Computed values

Formula & Space group & Method & Volume of the unit cell [Å³] & Number of atoms in the cell \\
\hline
intermetallic AgCuAl & P3m1, No. 156 & EAM (force field) & 46.09 & 3 \\